Computed values

When monoclinic KCsO (#12) is calculated with DFT-r2SCAN (remark: doubtful: it relaxed to a cell whose proportions differ from the given one's by over 8%), the me* is 0.41 m_e.
When rhombohedral ScTlK2Br6 (#146) is calculated with r2SCAN+rVV10, the me* is 3.00 m_e.
When tetragonal TlNaF2 (#129) is calculated with r2SCAN+rVV10, the me* is 0.63 m_e.
When rhombohedral Pa3LiRb3S8 (#166) is calculated with r2SCAN+rVV10, the me* is 22.00 m_e.
We ran r2SCAN+rVV10 on monoclinic PaAcSr2Sb4 (#10) and found that its me* is 1.20 m_e.
We ran DFT-r2SCAN on cubic H8P2ClF (#216) and found that its me* is 0.77 m_e.
When orthorhombic GdLaO3 (#62) is calculated with DFT-r2SCAN, the me* is 6.90 m_e.
When monoclinic NH4CaBr3 (#4) is calculated with r2SCAN+rVV10, the me* is 0.40 m_e.
When orthorhombic Ac2BrF5 (#71) is calculated with DFT-r2SCAN, the me* is 0.45 m_e.
We ran DFT-r2SCAN on rhombohedral K6Be4O19C6 (#148) and found that its me* is 0.81 m_e.
When monoclinic Sr2GeO4 (#11) is calculated with DFT-r2SCAN, the me* is 0.44 m_e.
We ran DFT-r2SCAN on monoclinic HgLaO2Cl (#11) and found that its me* is 0.59 m_e.
We ran DFT-r2SCAN on monoclinic YEuSi2O7 (#5) and found that its me* is 12.00 m_e.
We ran DFT-PBEsol on orthorhombic HfSi2O6 (#21) (at 20 GPa) and found that its me* is 0.69 m_e.
When monoclinic V3HfO9 (#9) is calculated with r2SCAN+U, the me* is 1.40 m_e.
We ran r2SCAN+U on monoclinic UScO4 (#14) and found that its me* is 2.80 m_e.
We ran DFT-PBEsol on Ag3AsSe3 (R3c) (-0.75% biaxial strain in the (0001) plane) and found that its me* is 0.37 m_e.
When orthorhombic ordered Cs0.5Li0.5CeS2 (#63) is calculated with r2SCAN+rVV10, the me* is 1.00 m_e.
We ran r2SCAN+rVV10 on orthorhombic AlY3Te6 (#36) and found that its me* is 0.54 m_e.
When rhombohedral InCa2NaBr6 (#146) is calculated with DFT-PBEsol, the me* is 0.78 m_e.
When cubic antiperovskite Mg3PN is calculated with DFT-r2SCAN, the me* is 0.35 m_e.
We ran DFT-PBEsol on SrGaTaO5 (C2/c) and found that its me* is 0.66 m_e.
When monoclinic TiCs2Se3 (#12) is calculated with r2SCAN+rVV10, the me* is 5.00 m_e.
When monoclinic Al2GaScO6 (#15) is calculated with DFT-r2SCAN, the me* is 0.49 m_e.